DFT results

According to r²SCAN+rVV10, Sr2HgI4 (R-3m, rhombohedral) has a volume of the conventional unit cell (hexagonal axes, 21 atoms) of 945.8 Å³.
At the PBEsol level, orthorhombic copper germanium selenide shows a volume of the conventional unit cell of 255.6 Å³ and a number of atoms in the cell of 12.
At the HSE06 level, SrZrN2 (R-3m, rhombohedral) shows a volume of the conventional unit cell (hexagonal axes, Z = 3) of 173.0 Å³.
At the MACE-MPA-0+D3(BJ) (machine-learned potential) level, KNaAu2S2 (Amm2, orthorhombic) shows a volume of the conventional unit cell of 296.2 Å³ and a number of atoms in the cell of 12.
At the r²SCAN level, LuPt2Si2 (Fmmm, orthorhombic) shows a volume of the conventional unit cell (20 atoms) of 337.4 Å³.
At the PET-OMAD-S (machine-learned potential) level, Ga2Al5PAs6 (Cm) shows a volume of the conventional unit cell (28 atoms) of 629.3 Å³ and a volume per atom of 22.48 Å³.
According to r²SCAN, LaPtCuGe2 (I-4m2) has a volume of the conventional unit cell (Z = 2) of 189.1 Å³ and a volume per atom of 18.91 Å³.
At the PBE level, ZnBe2Cl6 (Fdd2) shows a volume of the conventional unit cell of 1960 Å³ and a number of formula units Z of 8.
According to MACE-MPA-0 (machine-learned potential), Cr3Ir7 (C2/m, monoclinic) has a volume of the conventional unit cell (20 atoms) of 278.2 Å³ and a volume per atom of 13.91 Å³.
At the HSE06 level, La2PtAg3 (Pmm2, orthorhombic) shows a volume of the conventional unit cell of 147.6 Å³, a number of formula units Z of 1 and a volume per atom of 24.60 Å³.
At the r²SCAN level, Zr2VN2 (C2/m, monoclinic) shows a volume of the conventional unit cell (20 atoms) of 258.4 Å³ and a volume per atom of 12.92 Å³.
According to rev-vdW-DF2, Ge2STe (Amm2, orthorhombic) has a volume of the conventional unit cell (8 atoms) of 193.4 Å³.
According to PBE+U, Ag2CrI6O18 (R-3, rhombohedral) has a volume of the conventional unit cell (hexagonal axes) of 1247 Å³, a number of formula units Z of 3 and a volume per atom of 15.40 Å³.
According to r²SCAN, Ca3RuO6 (R-3, rhombohedral) has a volume of the conventional unit cell (hexagonal axes, Z = 6) of 819.0 Å³.
According to r²SCAN+U+rVV10, Ni2Pd3Cl10 (C2/m, monoclinic) has a volume of the conventional unit cell (30 atoms) of 633.0 Å³.
According to EAM (force field), L12 TiCo3 (Pm-3m) has a volume of the conventional unit cell of 50.50 Å³, a number of formula units Z of 1 and a volume per atom of 12.62 Å³.
At the PBEsol level, SrYS2 (R-3m) shows a volume of the conventional unit cell (hexagonal axes, Z = 3) of 274.7 Å³.
At the SOGGA level, Ca2Ga3 (Immm, orthorhombic) shows a volume of the conventional unit cell of 222.8 Å³ and a number of atoms in the cell of 10.
According to r²SCAN+rVV10, CsRbAgNbS4 (C2/c, monoclinic) has a volume of the conventional unit cell of 969.6 Å³ and a number of formula units Z of 4.
According to PBEsol, Ba3FeN3 (P63/m, hexagonal) has a volume of the conventional unit cell of 306.1 Å³ and a number of atoms in the cell of 14.
At the r²SCAN level, rocksalt lead telluride (Fm-3m, cubic) shows a volume of the conventional unit cell of 279.0 Å³ and a number of formula units Z of 4.
At the r²SCAN level, CaAgGe (Pnma, orthorhombic) shows a volume of the conventional unit cell (36 atoms) of 771.5 Å³.
According to HSEsol, MgCd2WO6 (R3, rhombohedral) has a volume of the conventional unit cell (hexagonal axes, 30 atoms) of 339.9 Å³.
At the r²SCAN level, CaNiCo2O6 (Pnma, orthorhombic) shows a volume of the conventional unit cell of 768.8 Å³ and a number of formula units Z of 8.
According to PBEsol, Ta3W2Cu (P4/mmm) has a volume of the conventional unit cell of 95.76 Å³ and a number of formula units Z of 1.
At the PBEsol level, Zn3InGaO6 (R3m) shows a volume of the conventional unit cell (hexagonal axes, 33 atoms) of 389.5 Å³.
At the rMS-RPBEl level, CoPtNi6 (P-6m2, hexagonal) shows a volume of the conventional unit cell of 90.02 Å³, a number of atoms in the cell of 8 and a volume per atom of 11.25 Å³.
According to r²SCAN+rVV10, Ca2(Se2O5)(SeO3) (P-1, triclinic) has a volume of the conventional unit cell of 380.1 Å³ and a number of formula units Z of 2.
According to HSE06, silver tetracyanoborate (P-43m, cubic) has a volume of the conventional unit cell of 193.4 Å³ and a number of formula units Z of 1.
According to LDA, Ti4InSn (P-6m2, hexagonal) has a volume of the conventional unit cell of 103.0 Å³ and a number of formula units Z of 1.
According to r²SCAN+rVV10, Cr(BF4)F (C2) has a volume of the conventional unit cell of 160.4 Å³, a number of atoms in the cell of 14 and a volume per atom of 11.46 Å³.
At the PBEsol level, sodium lutetium sulfide (R-3m, rhombohedral) shows a volume of the conventional unit cell (hexagonal axes) of 253.9 Å³ and a number of formula units Z of 3.